DFT results

| crystal | space group | functional | result |
|---|---|---|---|
| K3CeY3Se8 | R-3m | r2SCAN+rVV10 shifted to the HSE06 gap | n∞ 2.28; optical dielectric constant 5.19; real part of the complex refractive index at 589 nm 2.50; static electronic birefringence 0.201; birefringence value (Δn) at λ = 589 nm 0.351; direct absorption onset at α = 1 μm⁻¹ 2.42 eV |
| TiNpCsS4 | P-1 | r2SCAN+rVV10 shifted to the HSE06 gap | n∞ 2.31; optical dielectric constant 5.32; real part of the complex refractive index at 589 nm 2.53; static electronic birefringence 0.236; birefringence value (Δn) at λ = 589 nm 0.397; direct absorption onset at α = 1 μm⁻¹ 2.47 eV |
| ordered Ba0.5Ca0.5SnO3 | Pmc2_1 | r2SCAN shifted to the HSE06 gap | n∞ 1.97; optical dielectric constant 3.89; real part of the complex refractive index at 589 nm 2.02; static electronic birefringence 0.007; birefringence value (Δn) at λ = 589 nm 0.007; reciprocal dispersive power 29 |
| FeSnF6·6H2O | R-3 | r2SCAN+U+rVV10 shifted to the HSE06 gap | n∞ 1.42; optical dielectric constant 2.03; real part of the complex refractive index at 589 nm 1.43; static electronic birefringence 0.030; birefringence value (Δn) at λ = 589 nm 0.031; direct absorption onset at α = 1 μm⁻¹ 5.81 eV |
| Re2Rb3NCl10 | I4/mmm | r2SCAN+rVV10 shifted to the HSE06 gap | n∞ 1.96; optical dielectric constant 3.85; real part of the complex refractive index at 589 nm 2.09; static electronic birefringence 0.197; birefringence value (Δn) at λ = 589 nm 0.284; direct absorption onset at α = 1 μm⁻¹ 2.38 eV |
| Sr5Sn2As6 | Pbam | r2SCAN+rVV10 shifted to the HSE06 gap | n∞ 3.20; optical dielectric constant 10.3; real part of the complex refractive index at 589 nm 3.60; static electronic birefringence 0.147; birefringence value (Δn) at λ = 589 nm 0.143; direct absorption onset at α = 1 μm⁻¹ 0.91 eV |
| Ca2NCl | R-3m | r2SCAN shifted to the HSE06 gap | n∞ 2.04; optical dielectric constant 4.15; real part of the complex refractive index at 589 nm 2.12; static electronic birefringence 0.010; birefringence value (Δn) at λ = 589 nm 0.007; reciprocal dispersive power 17 |
| UAgBr6 | C2 | r2SCAN+rVV10 shifted to the HSE06 gap | n∞ 2.18; optical dielectric constant 4.77; real part of the complex refractive index at 589 nm 2.50; static electronic birefringence 0.084; birefringence value (Δn) at λ = 589 nm 0.232; direct absorption onset at α = 1 μm⁻¹ 2.33 eV |